First-principles data

3R-CuInO2 by MACE-MPA-0 (machine-learned potential) => polycrystalline shear modulus in the Voigt-Reuss-Hill approximation 32.07 GPa, polycrystalline Young's modulus (Hill) 87.60 GPa, C11 145.7 GPa, C12 64.56 GPa, C13 83.16 GPa, C33 279.5 GPa
Bi1 Sb3 Se4 Te2 in Cm, monoclinic by PET-OMat-S+D3(BJ) (machine-learned potential) => polycrystalline shear modulus in the Voigt-Reuss-Hill approximation 19.38 GPa, polycrystalline Young's modulus (Hill) 49.13 GPa, ν_VRH 0.267
TaNbAsP in Cm, 1 + 1 superlattice by PET-MAD-S 1.6 (machine-learned potential) => polycrystalline shear modulus in the Voigt-Reuss-Hill approximation 100.2 GPa, polycrystalline Young's modulus (Hill) 249.4 GPa, frequency of the highest optical mode at Γ in the computed cell 389.4 cm^-1, ν_VRH 0.245, polycrystalline longitudinal elastic wave velocity vl 5.598 km s⁻¹, aggregate shear-wave velocity VS 3.254 km s⁻¹
Br1 Te1 Y1 in Pmmn, orthorhombic by PET-MAD-S 1.6+D3(BJ) (machine-learned potential) => polycrystalline shear modulus in the Voigt-Reuss-Hill approximation 11.62 GPa, polycrystalline Young's modulus (Hill) 29.84 GPa, ν_VRH 0.284
La2PdIrMg4 in Amm2 by PET-OMAD-S (machine-learned potential) => polycrystalline shear modulus in the Voigt-Reuss-Hill approximation 23.36 GPa, polycrystalline Young's modulus (Hill) 62.04 GPa, ν_VRH 0.328, polycrystalline longitudinal elastic wave velocity vl 3.859 km s⁻¹, aggregate shear-wave velocity VS 1.952 km s⁻¹, Debye temperature (elastic) 229.7 K
Ti4CuNi in P4/mmm by PET-OMat-S (machine-learned potential) => polycrystalline shear modulus in the Voigt-Reuss-Hill approximation 53.08 GPa, polycrystalline Young's modulus (Hill) 139.8 GPa, C11 199.6 GPa, C12 74.77 GPa, C13 112.3 GPa, C33 150.1 GPa
Al2 Ru3 Ta1 in P4/mmm, tetragonal by PET-MAD-S 1.6 (machine-learned potential) => polycrystalline shear modulus in the Voigt-Reuss-Hill approximation 119.3 GPa, polycrystalline Young's modulus (Hill) 300.5 GPa, C11 388.7 GPa, C12 132.6 GPa, C13 106.4 GPa, C33 400.4 GPa
B6N5P in Pmm2 by PBEsol => polycrystalline shear modulus in the Voigt-Reuss-Hill approximation 301.4 GPa, polycrystalline Young's modulus (Hill) 687.9 GPa, ν_VRH 0.141, theoretical Vickers hardness (Hv, empirical model) 45.51 GPa, polycrystalline longitudinal elastic wave velocity vl 14.54 km s⁻¹, aggregate shear-wave velocity VS 9.399 km s⁻¹
ZnCu4S4Te in I-4 by MACE-MPA-0 (machine-learned potential) => polycrystalline shear modulus in the Voigt-Reuss-Hill approximation 16.86 GPa, polycrystalline Young's modulus (Hill) 46.76 GPa, C11 83.86 GPa, C12 58.61 GPa, C13 63.22 GPa, C33 80.33 GPa
Hf3 Se1 Te2 in R32, rhombohedral by PBEsol => polycrystalline shear modulus in the Voigt-Reuss-Hill approximation 68.28 GPa, polycrystalline Young's modulus (Hill) 172.1 GPa, C11 167.9 GPa, C12 72.84 GPa, C13 100.3 GPa, C33 216.3 GPa
Bi2 Cl1 In1 S4 in C2/m, monoclinic by PBEsol => polycrystalline shear modulus in the Voigt-Reuss-Hill approximation 29.11 GPa, polycrystalline Young's modulus (Hill) 74.05 GPa, ν_VRH 0.272, polycrystalline longitudinal elastic wave velocity vl 3.813 km s⁻¹, aggregate shear-wave velocity VS 2.134 km s⁻¹
Ta2PtGa3 in R-3m by PET-OMat-S (machine-learned potential) => polycrystalline shear modulus in the Voigt-Reuss-Hill approximation 79.99 GPa, polycrystalline Young's modulus (Hill) 208.2 GPa, C11 267.6 GPa, C12 109.7 GPa, C13 125.1 GPa, C33 325.0 GPa
Be2Si2PAs3 in C2 by PET-OMat-S (machine-learned potential) => polycrystalline shear modulus in the Voigt-Reuss-Hill approximation 58.31 GPa, polycrystalline Young's modulus (Hill) 140.6 GPa, ν_VRH 0.206, polycrystalline longitudinal elastic wave velocity vl 6.554 km s⁻¹, aggregate shear-wave velocity VS 3.990 km s⁻¹, Debye temperature (elastic) 494.4 K
Al1 C1 Cr1 Ta1 in P6_3mc, hexagonal by PET-OMat-S (machine-learned potential) => polycrystalline shear modulus in the Voigt-Reuss-Hill approximation 106.9 GPa, polycrystalline Young's modulus (Hill) 262.2 GPa, C11 296.8 GPa, C12 85.21 GPa, C13 103.5 GPa, C33 257.1 GPa
ordered YIn0.5Ga0.5CO in P3m1, trigonal by SevenNet-0+D3(BJ) (machine-learned potential) => polycrystalline shear modulus in the Voigt-Reuss-Hill approximation 45.51 GPa, polycrystalline Young's modulus (Hill) 124.1 GPa, C11 251.3 GPa, C12 119.9 GPa, C13 109.1 GPa, C33 194.2 GPa
ordered SnS0.2Se0.4Te0.4 in R3m, rhombohedral by r2SCAN => polycrystalline shear modulus in the Voigt-Reuss-Hill approximation 16.74 GPa, polycrystalline Young's modulus (Hill) 42.64 GPa, C11 78.31 GPa, C12 22.07 GPa, C13 21.42 GPa, C33 29.58 GPa
Hg1 Pb2 S6 Sn3 in C2/m, monoclinic by SevenNet-l3i5 (machine-learned potential) => polycrystalline shear modulus in the Voigt-Reuss-Hill approximation 11.52 GPa, polycrystalline Young's modulus (Hill) 29.24 GPa, ν_VRH 0.269, polycrystalline longitudinal elastic wave velocity vl 2.469 km s⁻¹, aggregate shear-wave velocity VS 1.389 km s⁻¹, Debye temperature (elastic) 153.4 K
Pd1 Ti2 W1 in P4/mmm, tetragonal by MACE-MPA-0 (machine-learned potential) => polycrystalline shear modulus in the Voigt-Reuss-Hill approximation 62.46 GPa, polycrystalline Young's modulus (Hill) 165.7 GPa, C11 230.4 GPa, C12 118.0 GPa, C13 117.0 GPa, C33 267.1 GPa
Al1 Cr8 in C2/m, monoclinic by SevenNet-0 (machine-learned potential) => polycrystalline shear modulus in the Voigt-Reuss-Hill approximation 45.37 GPa, polycrystalline Young's modulus (Hill) 126.3 GPa, ν_VRH 0.392, polycrystalline longitudinal elastic wave velocity vl 6.131 km s⁻¹, aggregate shear-wave velocity VS 2.584 km s⁻¹, Debye temperature (elastic) 379.7 K
La2 Ni1 in I4/mcm, tetragonal by PET-OMat-S (machine-learned potential) => polycrystalline shear modulus in the Voigt-Reuss-Hill approximation 10.74 GPa, polycrystalline Young's modulus (Hill) 29.71 GPa, C11 70.04 GPa, C12 50.35 GPa, C13 29.08 GPa, C33 46.33 GPa
Ta4V6GeSi in P-3m1 by PET-OMAD-S (machine-learned potential) => polycrystalline shear modulus in the Voigt-Reuss-Hill approximation 77.71 GPa, polycrystalline Young's modulus (Hill) 205.0 GPa, C11 276.4 GPa, C12 135.1 GPa, C13 138.8 GPa, C33 327.5 GPa
Ba4As2S in Fd-3m, on the lattice of Ba4P2S by r2SCAN => polycrystalline shear modulus in the Voigt-Reuss-Hill approximation 4.38 GPa, polycrystalline Young's modulus (Hill) 12.59 GPa, C11 34.91 GPa, C12 32.03 GPa, C44 8.82 GPa
KRbLaYTe2S2 in P2/m by MACE-MPA-0 (machine-learned potential) => polycrystalline shear modulus in the Voigt-Reuss-Hill approximation 18.01 GPa, polycrystalline Young's modulus (Hill) 44.57 GPa, frequency of the highest optical mode at Γ in the computed cell 214.1 cm^-1, ν_VRH 0.237, polycrystalline longitudinal elastic wave velocity vl 3.604 km s⁻¹, aggregate shear-wave velocity VS 2.115 km s⁻¹
Mn5 Mo1 in C2/m, monoclinic by PET-OMat-S (machine-learned potential) => polycrystalline shear modulus in the Voigt-Reuss-Hill approximation 54.21 GPa, polycrystalline Young's modulus (Hill) 145.1 GPa, ν_VRH 0.338, polycrystalline longitudinal elastic wave velocity vl 5.108 km s⁻¹, aggregate shear-wave velocity VS 2.526 km s⁻¹, Debye temperature (elastic) 368.0 K
Ag1 I4 Rb3 in Cmmm, orthorhombic by PET-OMat-S (machine-learned potential) => polycrystalline shear modulus in the Voigt-Reuss-Hill approximation 3.25 GPa, polycrystalline Young's modulus (Hill) 8.19 GPa, ν_VRH 0.260, polycrystalline longitudinal elastic wave velocity vl 1.665 km s⁻¹, aggregate shear-wave velocity VS 0.948 km s⁻¹, Debye temperature (elastic) 85.12 K
Bi1 Mg1 Pb2 Sb1 in Cmc2_1, orthorhombic by PBEsol => polycrystalline shear modulus in the Voigt-Reuss-Hill approximation 14.49 GPa, polycrystalline Young's modulus (Hill) 38.00 GPa, ν_VRH 0.311, polycrystalline longitudinal elastic wave velocity vl 2.507 km s⁻¹, aggregate shear-wave velocity VS 1.314 km s⁻¹, Debye temperature (elastic) 140.1 K
Mg2HgGe in Fm-3m by PET-MAD-S 1.6 (machine-learned potential) => polycrystalline shear modulus in the Voigt-Reuss-Hill approximation 10.35 GPa, polycrystalline Young's modulus (Hill) 29.35 GPa, C11 71.41 GPa, C12 53.78 GPa, C44 11.52 GPa, ν_VRH 0.418
Ru2NiGa2 in I4mm by MACE-MPA-0 (machine-learned potential) => polycrystalline shear modulus in the Voigt-Reuss-Hill approximation 69.15 GPa, polycrystalline Young's modulus (Hill) 185.4 GPa, C11 248.9 GPa, C12 153.9 GPa, C13 172.6 GPa, C33 251.2 GPa
Al4 Se8 Sn1 in R3m, rhombohedral by PET-MAD-S 1.6 (machine-learned potential) => polycrystalline shear modulus in the Voigt-Reuss-Hill approximation 25.80 GPa, polycrystalline Young's modulus (Hill) 67.42 GPa, C11 105.1 GPa, C12 38.79 GPa, C13 28.34 GPa, C33 121.5 GPa
Mo3 Ti1 in Fm-3m, cubic by EAM (force field) => polycrystalline shear modulus in the Voigt-Reuss-Hill approximation 100.7 GPa, polycrystalline Young's modulus (Hill) 260.2 GPa, C11 335.0 GPa, C12 146.0 GPa, C44 105.0 GPa, ν_VRH 0.292
ordered Sn0.5Si0.25Ge0.25Se2 in P-1, triclinic by PET-OMat-S+D3(BJ) (machine-learned potential) => polycrystalline shear modulus in the Voigt-Reuss-Hill approximation 18.15 GPa, polycrystalline Young's modulus (Hill) 47.10 GPa, frequency of the highest optical mode at Γ in the computed cell 336.3 cm^-1, energy relative to the composition-weighted average of SnGeSe4 and SnSiSe4 in their C2/m forms 0.253 meV/atom, ν_VRH 0.298
CaMg3H4As4 in P2 by MACE-MPA-0 (machine-learned potential) => polycrystalline shear modulus in the Voigt-Reuss-Hill approximation 15.37 GPa, polycrystalline Young's modulus (Hill) 39.67 GPa, ν_VRH 0.290, polycrystalline longitudinal elastic wave velocity vl 4.136 km s⁻¹, aggregate shear-wave velocity VS 2.247 km s⁻¹, Debye temperature (elastic) 280.0 K